Computed values

r²SCAN+rVV10 gives HfNbTiOx glass (Hf:Nb:Ti = 57:23:20) (remark: a learned potential made the glass) a vibrational entropy at 300 K of 2.32 k_B per atom and a phonon zero-point energy of 70.5 meV per atom.
PBEsol+DMFT predicts that orthorhombic ScCrB4 (space group No. 65) has an electronic specific heat coefficient of 1.956 mJ/(mol K²).
DFT (r2SCAN) gives orthorhombic Y3Ni3Al (space group No. 63) an energy above the convex hull of 8 meV per atom, a cohesive energy of 4.74 eV per atom, an electronic density of states at the Fermi level N(E_F) of 0.76 per eV per atom, a bare electronic specific heat coefficient γ of 12.53 mJ/(mol K²) and a crystal density of 5.82 g/cc.
DFT (r2SCAN) gives monoclinic Y3Co2Ga4 (space group No. 12) an energy above the convex hull of 33 meV per atom, a cohesive energy of 4.25 eV per atom, an electronic density of states at the Fermi level N(E_F) of 0.53 per eV per atom, a bare electronic specific heat coefficient γ of 11.25 mJ/(mol K²) and a crystal density of 6.28 g/cc.
PBEsol+DMFT predicts that orthorhombic ZrTa4Mo (space group No. 38) (ε_biax = -3% in the (010) plane) has an electronic specific heat coefficient of 20.226 mJ/(mol K²).
r²SCAN+rVV10 predicts that HfSrOx glass (Hf:Sr = 53:47) (remark: a learned potential made the glass) has a vibrational entropy at 300 K of 2.87 k_B per atom and a phonon zero-point energy of 58.3 meV per atom.
PBEsol+DMFT predicts that hexagonal Co2Ge (space group P63/mmc) has an electronic specific heat coefficient of 13.248 mJ/(mol K²).
r²SCAN+rVV10 predicts that monoclinic Y4In3Te8 (space group No. 12) has an energy above the convex hull of 90 meV per atom, a cohesive energy of 4.17 eV per atom, an electronic density of states at the Fermi level N(E_F) of 0.47 per eV per atom, a bare electronic specific heat coefficient γ of 16.7 mJ/(mol K²), a crystal density of 5.81 g/cc and a formation energy per atom including spin-orbit coupling of -1.142 eV per atom.
DFT (r2SCAN) predicts that Zr3Ni2Cu4 (space group P-62m) has an energy above the convex hull of 6 meV per atom, a cohesive energy of 4.95 eV per atom, an electronic density of states at the Fermi level N(E_F) of 0.57 per eV per atom, a bare electronic specific heat coefficient γ of 12.06 mJ/(mol K²) and a crystal density of 7.98 g/cc.
DFT (r2SCAN) predicts that Ta6CrGa2 (space group P-62m) has an energy above the convex hull of 98 meV per atom, a cohesive energy of 6.43 eV per atom, an electronic density of states at the Fermi level N(E_F) of 0.75 per eV per atom, a bare electronic specific heat coefficient γ of 15.84 mJ/(mol K²), a crystal density of 14.12 g/cc and a formation energy per atom including spin-orbit coupling of -0.117 eV per atom.
DFT (r2SCAN) gives tetragonal ZrRh4Sn6 (space group No. 121) an energy above the convex hull of 93 meV per atom, a cohesive energy of 4.73 eV per atom, an electronic density of states at the Fermi level N(E_F) of 0.40 per eV per atom, a bare electronic specific heat coefficient γ of 10.3 mJ/(mol K²), a crystal density of 8.85 g/cc and a formation energy per atom including spin-orbit coupling of -0.457 eV per atom.
PBEsol+DMFT gives tetragonal CaRhN (space group No. 131) an electronic specific heat coefficient of 3.639 mJ/(mol K²).
PBEsol+DMFT gives SrMn2P2 (space group Fmmm) an electronic specific heat coefficient of 46.065 mJ/(mol K²).
PBEsol+DMFT predicts that monoclinic Ru3Co3Ni2Al4 (space group No. 10) has an electronic specific heat coefficient of 44.81 mJ/(mol K²).
r²SCAN+U predicts that tetragonal Ba2ZrVO6 (space group No. 139) has a heat capacity C_v at 50 K of 35 J/(mol K), a heat capacity C_v at 100 K of 95 J/(mol K), a heat capacity C_v at 200 K of 171 J/(mol K), a heat capacity C_v at 298 K of 205 J/(mol K), a heat capacity C_v at 600 K of 236 J/(mol K) and a heat capacity C_v at 1000 K of 244 J/(mol K).
r²SCAN+rVV10 gives tetragonal InSn2Se3 (space group No. 139) an energy above the convex hull of 72 meV per atom, a cohesive energy of 3.41 eV per atom, an electronic density of states at the Fermi level N(E_F) of 0.23 per eV per atom, a bare electronic specific heat coefficient γ of 3.18 mJ/(mol K²), a crystal density of 6.23 g/cc and a formation energy per atom including spin-orbit coupling of -0.457 eV per atom.
DFT (r2SCAN) gives cubic TaIrSi (space group No. 216) a heat capacity C_v at 50 K of 14.1 J/(mol K), a heat capacity C_v at 100 K of 38.7 J/(mol K), a heat capacity C_v at 200 K of 61.2 J/(mol K), a heat capacity C_v at 298 K of 68.1 J/(mol K), a heat capacity C_v at 600 K of 72.9 J/(mol K) and a heat capacity C_v at 1000 K of 74.1 J/(mol K).
r²SCAN+rVV10 gives monoclinic Hf(HPO4)2·H2O (space group No. 14) a heat capacity C_v at 50 K of 38 J/(mol K), a heat capacity C_v at 100 K of 96 J/(mol K), a heat capacity C_v at 200 K of 176 J/(mol K), a heat capacity C_v at 298 K of 227 J/(mol K), a heat capacity C_v at 600 K of 307 J/(mol K) and a heat capacity C_v at 1000 K of 346 J/(mol K).
When Ru2Ge3 (room-temperature modification, Pbcn) is measured, the Sommerfeld coefficient is 0.145 mJ/(mol K²) (1.5 to 5 K, heat capacity). PBEsol+DMFT gives Ru2Ge3 (space group I4/mmm) an electronic specific heat coefficient of 22.940 mJ/(mol K²).
DFT (r2SCAN) predicts that monoclinic Ni2IrSn4 (space group No. 12) has an energy above the convex hull of 44 meV per atom, a cohesive energy of 4.41 eV per atom, an electronic density of states at the Fermi level N(E_F) of 0.46 per eV per atom, a bare electronic specific heat coefficient γ of 7.49 mJ/(mol K²), a crystal density of 10.02 g/cc and a formation energy per atom including spin-orbit coupling of -0.195 eV per atom.
DFT (r2SCAN) gives tetragonal Ru2MnGe (space group No. 123) an energy above the convex hull of 49 meV per atom, a cohesive energy of 5.23 eV per atom, an electronic density of states at the Fermi level N(E_F) of 0.38 per eV per atom, a bare electronic specific heat coefficient γ of 3.64 mJ/(mol K²) and a crystal density of 10.27 g/cc.
DFT (r2SCAN) predicts that hexagonal HfNiSi (space group No. 186) has an energy above the convex hull of 48 meV per atom, a cohesive energy of 6.09 eV per atom, an electronic density of states at the Fermi level N(E_F) of 0.20 per eV per atom, a bare electronic specific heat coefficient γ of 1.41 mJ/(mol K²), a crystal density of 9.91 g/cc and a formation energy per atom including spin-orbit coupling of -0.864 eV per atom.
PBEsol+DMFT predicts that rhombohedral Ca2Rh3Zn (space group No. 166) has an electronic specific heat coefficient of 9.378 mJ/(mol K²).
DFT (r2SCAN) gives rhombohedral Y2CSe (space group No. 160) a heat capacity C_v at 50 K of 20.8 J/(mol K), a heat capacity C_v at 100 K of 53.6 J/(mol K), a heat capacity C_v at 200 K of 80.4 J/(mol K), a heat capacity C_v at 298 K of 89.6 J/(mol K), a heat capacity C_v at 600 K of 96.8 J/(mol K) and a heat capacity C_v at 1000 K of 98.8 J/(mol K).
r²SCAN+rVV10 predicts that BaP2 (space group P21/c) has a phonon entropy at 50 K of 16.5 J/(mol K), a phonon entropy at 100 K of 40.8 J/(mol K), a phonon entropy at 200 K of 78.3 J/(mol K), a phonon entropy at 298 K of 104.7 J/(mol K), a phonon entropy at 600 K of 154.2 J/(mol K) and a phonon entropy at 1000 K of 192.0 J/(mol K).
DFT (r2SCAN) predicts that monoclinic LuY3S4 (space group No. 12) has an energy above the convex hull of 2 meV per atom, a cohesive energy of 5.78 eV per atom, an electronic density of states at the Fermi level N(E_F) of 0.44 per eV per atom, a bare electronic specific heat coefficient γ of 8.24 mJ/(mol K²) and a crystal density of 5.73 g/cc.
PBEsol+DMFT predicts that trigonal CaNi4S2O6 (space group No. 164) has an electronic specific heat coefficient of 95.38 mJ/(mol K²).
PBEsol+DMFT predicts that hexagonal V2NbSe4Te2 (space group No. 187) has an electronic specific heat coefficient of 41.265 mJ/(mol K²).
DFT (r2SCAN) gives Sc3Zr (space group P21/m) an energy above the convex hull of 9 meV per atom, a cohesive energy of 4.44 eV per atom, an electronic density of states at the Fermi level N(E_F) of 0.81 per eV per atom, a bare electronic specific heat coefficient γ of 7.60 mJ/(mol K²) and a crystal density of 3.83 g/cc.
DFT (r2SCAN) gives tetragonal BaMg2AuGa (space group No. 107) an energy above the convex hull of 44 meV per atom, a cohesive energy of 2.84 eV per atom, an electronic density of states at the Fermi level N(E_F) of 0.73 per eV per atom, a bare electronic specific heat coefficient γ of 8.60 mJ/(mol K²), a crystal density of 5.90 g/cc and a formation energy per atom including spin-orbit coupling of -0.504 eV per atom.
DFT (r2SCAN) gives Zr2Nb3Ga4 (space group P21/c) an energy above the convex hull of 0.0 meV per atom, a cohesive energy of 5.25 eV per atom, an electronic density of states at the Fermi level N(E_F) of 0.54 per eV per atom, a bare electronic specific heat coefficient γ of 11.52 mJ/(mol K²) and a crystal density of 7.64 g/cc.
DFT (r2SCAN) gives L12-ordered CrPt3 a phonon entropy at 50 K of 17.2 J/(mol K), a phonon entropy at 100 K of 54.4 J/(mol K), a phonon entropy at 200 K of 111.6 J/(mol K), a phonon entropy at 298 K of 148.8 J/(mol K), a phonon entropy at 600 K of 217.2 J/(mol K) and a phonon entropy at 1000 K of 267.6 J/(mol K).